First-principles data

monoclinic BaAs₃ [No. 12]
functional: PET-OMAD-S (machine-learned potential)
unit cell volume (Z = 4): 429.6 Å³
volume per atom: 26.85 Å³

tetragonal RhSc₄Mg₃ [No. 123]
functional: SevenNet-l3i5 (machine-learned potential)
unit cell volume (Z = 1): 174.9 Å³

orthorhombic MoGeSi [No. 63]
functional: DFT-PBE
unit cell volume (Z = 4): 173.6 Å³

rhombohedral Li₄CaP₂ [No. 166]
functional: SevenNet-0 (machine-learned potential)
unit cell volume (hexagonal axes): 350.4 Å³
number of atoms in the cell: 21

hexagonal TaHfB₄ [No. 191]
functional: DFT-r2SCAN
unit cell volume (Z = 1): 56.76 Å³
volume per atom: 9.460 Å³

orthorhombic Si₂Te [No. 63]
functional: HSE06+D3
unit cell volume: 295.0 Å³
number of atoms in the cell: 12
volume per atom: 24.58 Å³

Hf4Mo [R-3m]
functional: DFT-r2SCAN
unit cell volume (hexagonal axes, 15 atoms): 308.8 Å³

hexagonal PbTaS₂ [No. 194]
functional: PET-MAD-S 1.6 (machine-learned potential)
unit cell volume (8 atoms): 176.5 Å³

tetragonal ordered SnSe₀.₅Te₀.₅ [No. 123]
functional: DFT-r2SCAN
unit cell volume (4 atoms): 119.7 Å³

SnSi3C4 [P3m1]
functional: GFN1-xTB (tight binding)
unit cell volume: 93.97 Å³
number of atoms in the cell: 8

Cu3Au-type Nb₃Si
functional: DFT-PBEsol
unit cell volume: 66.12 Å³
number of atoms in the cell: 4

monoclinic Al₂Ga₂Sr₂TeS₇ [No. 8]
functional: DFT-r2SCAN
unit cell volume: 698.8 Å³
number of formula units Z: 2
volume per atom: 24.96 Å³